Computed values

## Y6N5 [C2/m]
anisotropic Eliashberg theory in r²SCAN results
Tc (anisotropic Eliashberg, r2SCAN, any SOC correction included): 0.0 K